First-principles data

## ErZnAsO (space group P4/nmm, #129), T/K = 300
r²SCAN results
κ_lat: 5.6 W/(m·K)
κL (isotopically pure): 5.6 W/(m·K)
lattice thermal conductivity including grain-boundary scattering (100 nm grains): 4.0 W/(m·K)
thermal diffusivity α (lattice only): 2.5 mm²/s
CV: 2.21 MJ/(m³ K)
specific-heat-weighted anharmonic phonon linewidth in percent of frequency: 2.5